Simulation summary

1. CrAcS3 [R-3c]: r²SCAN+rVV10 largest principal effective mass of holes 0.42 m0, splitting between the top two valence bands at the VBM 0.65 eV, minimum interband spacing to the next-higher band over near-edge electron states 0.00 eV, minimum VB1–VB2 splitting over states near the VBM 0.56 eV
2. LiNbO3-type zinc metastannate: r2SCAN largest principal effective mass of holes 6.30 m0, splitting between the top two valence bands at the VBM 0.00 eV, smallest vertical energy difference between the electron band and the next band near the CB edge 4.43 eV, minimum VB1–VB2 splitting over states near the VBM 0.00 eV
3. CsYZnTe3 [Cmcm]: r²SCAN+rVV10 largest principal effective mass of holes 2.41 m0, splitting between the top two valence bands at the VBM 0.19 eV, minimum interband spacing to the next-higher band over near-edge electron states 0.21 eV, minimum VB1–VB2 splitting over states near the VBM 0.13 eV
4. double perovskite NaCs2SbCl6 [Fm-3m]: r2SCAN largest principal effective mass of holes 2.694 m0, splitting between the top two valence bands at the VBM 1.48 eV, averaged effective mass of the heavier carrier type (electron or hole) 2.69 m0
5. černýite (copper cadmium tin sulfide): r2SCAN largest principal effective mass of holes 1.01 m0, splitting between the top two valence bands at the VBM 0.02 eV, minimum interband spacing to the next-higher band over near-edge electron states 1.90 eV, minimum VB1–VB2 splitting over states near the VBM 0.00 eV, absolute CBM offset between spin channels 0.00 eV, absolute VBM offset between spin channels 0.00 eV
6. cubic potassium hexabromopalladate(IV): r²SCAN+rVV10 largest principal effective mass of holes 1.31 m0, splitting between the top two valence bands at the VBM 0.00 eV, highest conduction- or valence-band effective mass m* in any direction 1.31 m0, larger of the electron and hole density-of-states effective masses 5.38 m0
7. InGaSi2Te6 [R3]: r²SCAN+rVV10 largest principal effective mass of holes 1.49 m0, splitting between the top two valence bands at the VBM 0.36 eV, minimum interband spacing to the next-higher band over near-edge electron states 0.32 eV, minimum VB1–VB2 splitting over states near the VBM 0.00 eV, N_v*K* (electrons) 6.1
8. TlCuO [I-4m2]: r2SCAN largest principal effective mass of holes 3.614 m0, splitting between the top two valence bands at the VBM 0.00 eV, averaged effective mass of the heavier carrier type (electron or hole) 1.95 m0
9. NaGe2H2(OH) [P-3m1]: r²SCAN+rVV10 (remark: or more) largest principal effective mass of holes 50 m0
10. BaRbP [F-43m]: r²SCAN+rVV10 largest principal effective mass of holes 1.64 m0, splitting between the top two valence bands at the VBM 0.00 eV, minimum interband spacing to the next-higher band over near-edge electron states 1.09 eV, minimum VB1–VB2 splitting over states near the VBM 0.00 eV, hole Fermi surface complexity factor 9.2
11. RhI3 [C2/m]: r²SCAN+rVV10 largest principal effective mass of holes 4.19 m0, splitting between the top two valence bands at the VBM 0.09 eV, minimum interband spacing to the next-higher band over near-edge electron states 0.07 eV, minimum VB1–VB2 splitting over states near the VBM 0.00 eV, minimum in-plane m_e* 2.03 m0, ratio of maximum to minimum in-plane electron effective mass 1.4
12. Ni3Ta2S8 [Pbam]: r2SCAN largest principal effective mass of holes 3.01 m0, splitting between the top two valence bands at the VBM 0.00 eV, minimum interband spacing to the next-higher band over near-edge electron states 0.00 eV, minimum VB1–VB2 splitting over states near the VBM 0.00 eV, absolute CBM offset between spin channels 0.00 eV, absolute VBM offset between spin channels 0.00 eV
13. beta-gallium selenide [P6_3/mmc]: r2SCAN largest principal effective mass of holes 1.45 m0, splitting between the top two valence bands at the VBM 1.23 eV, minimum interband spacing to the next-higher band over near-edge electron states 0.21 eV, minimum VB1–VB2 splitting over states near the VBM 1.05 eV, average in-plane electron effective mass (r2SCAN) 0.18 m0; vs lab value: hole mass = 0.8 m_e (hexagonal, in the basal plane)
14. Ca2InNbO6 [P21/c]: r2SCAN largest principal effective mass of holes 5.34 m0, splitting between the top two valence bands at the VBM 0.14 eV, minimum interband spacing to the next-higher band over near-edge electron states 0.00 eV, minimum VB1–VB2 splitting over states near the VBM 0.00 eV, absolute CBM offset between spin channels 0.00 eV, absolute VBM offset between spin channels 0.00 eV
15. niobium oxide dibromide [C2]: r2SCAN largest principal effective mass of holes 33.56 m0, hole density-of-states effective mass 16.18 m0, splitting between the top two valence bands at the VBM 1.27 eV, minimum VB1–VB2 splitting over states near the VBM 1.15 eV
16. VIn3Se4 [I-43m]: r2SCAN largest principal effective mass of holes 2.017 m0, splitting between the top two valence bands at the VBM 0.28 eV, N_v*K* (electrons) 5.4
17. diindium pentatelluride(I): r²SCAN+rVV10 largest principal effective mass of holes 2.75 m0, splitting between the top two valence bands at the VBM 0.42 eV, minimum interband spacing to the next-higher band over near-edge electron states 0.00 eV, minimum VB1–VB2 splitting over states near the VBM 0.00 eV, avg. intralayer hole eff. mass 0.52 m0
18. GaSiS [R-3m]: r²SCAN+rVV10 largest principal effective mass of holes 0.93 m0, splitting between the top two valence bands at the VBM 0.06 eV, minimum interband spacing to the next-higher band over near-edge electron states 0.99 eV, minimum VB1–VB2 splitting over states near the VBM 0.00 eV, average in-plane m_e* 0.20 m0
19. lithium monoarsenide [P2_12_12_1]: r2SCAN largest principal effective mass of holes 1.57 m0, splitting between the top two valence bands at the VBM 0.85 eV, minimum interband spacing to the next-higher band over near-edge electron states 0.02 eV, minimum VB1–VB2 splitting over states near the VBM 0.62 eV, absolute CBM offset between spin channels 0.00 eV, absolute VBM offset between spin channels 0.00 eV
20. α-NaFeO2-type HfSrN2: r²SCAN+rVV10 largest principal effective mass of holes 1.09 m0, splitting between the top two valence bands at the VBM 0.00 eV, minimum interband spacing to the next-higher band over near-edge electron states 4.64 eV, minimum VB1–VB2 splitting over states near the VBM 0.00 eV, electron DOS effective mass m*_DOS (limited) 0.76 m0
21. ilmenite-type calcium stannate: r2SCAN largest principal effective mass of holes 4.201 m0, splitting between the top two valence bands at the VBM 0.22 eV
22. vacancy-ordered double perovskite cesium hexabromopalladate(IV) [Fm-3m]: r²SCAN+rVV10 largest principal effective mass of holes 1.654 m0, splitting between the top two valence bands at the VBM 0.00 eV, highest conduction- or valence-band effective mass m* in any direction 1.65 m0, larger of the electron and hole density-of-states effective masses 6.18 m0
23. KCrTe [P4/nmm]: r²SCAN+rVV10 (remark: or more) largest principal effective mass of holes 50 m0
24. Ge2TeI2 [R-3m]: r2SCAN largest principal effective mass of holes 1.01 m0, splitting between the top two valence bands at the VBM 1.29 eV, minimum interband spacing to the next-higher band over near-edge electron states 0.00 eV, minimum VB1–VB2 splitting over states near the VBM 0.95 eV, average in-plane electron effective mass (r2SCAN) 0.43 m0
25. PbCaBr4 [P2_12_12]: r2SCAN largest principal effective mass of holes 3.34 m0, hole density-of-states effective mass 2.13 m0, splitting between the top two valence bands at the VBM 0.33 eV, minimum VB1–VB2 splitting over states near the VBM 0.00 eV
26. NbGaSr2O6 [C2/m]: r²SCAN+rVV10 largest principal effective mass of holes 5.13 m0, splitting between the top two valence bands at the VBM 0.07 eV, minimum interband spacing to the next-higher band over near-edge electron states 0.00 eV, minimum VB1–VB2 splitting over states near the VBM 0.00 eV, absolute CBM offset between spin channels 0.00 eV, absolute VBM offset between spin channels 0.00 eV
27. Be2ZnI4Br2 [P-4n2]: r²SCAN+rVV10 largest principal effective mass of holes 14.21 m0, splitting between the top two valence bands at the VBM 0.00 eV, minimum interband spacing to the next-higher band over near-edge electron states 0.28 eV, minimum VB1–VB2 splitting over states near the VBM 0.00 eV, absolute CBM offset between spin channels 0.00 eV, absolute VBM offset between spin channels 0.00 eV
28. NbSbO4Cl2 [Pm]: r²SCAN+rVV10 (remark: or more) largest principal effective mass of holes 50 m0
29. niobium oxide diiodide [C2]: r2SCAN largest principal effective mass of holes 26.82 m0, splitting between the top two valence bands at the VBM 0.45 eV, minimum interband spacing to the next-higher band over near-edge electron states 0.22 eV, minimum VB1–VB2 splitting over states near the VBM 0.06 eV, average in-plane electron effective mass (r2SCAN) 0.50 m0
30. CdIn2Te3Se [P1]: r²SCAN+rVV10 largest principal effective mass of holes 1.74 m0, splitting between the top two valence bands at the VBM 0.02 eV, minimum interband spacing to the next-higher band over near-edge electron states 0.82 eV, minimum VB1–VB2 splitting over states near the VBM 0.01 eV, absolute CBM offset between spin channels 0.00 eV, absolute VBM offset between spin channels 0.00 eV
31. lead tungstate [Cc]: a calculation of effective masses (r²SCAN on HSE06's structure, without spin-orbit coupling) largest principal effective mass of holes 2.62 m0, splitting between the top two valence bands at the VBM 0.69 eV, minimum interband spacing to the next-higher band over near-edge electron states 0.62 eV, minimum VB1–VB2 splitting over states near the VBM 0.58 eV
32. CdI2-type silicon disulfide [P-3m1]: r²SCAN+rVV10 largest principal effective mass of holes 4.39 m0, splitting between the top two valence bands at the VBM 0.22 eV, minimum interband spacing to the next-higher band over near-edge electron states 3.51 eV, minimum VB1–VB2 splitting over states near the VBM 0.10 eV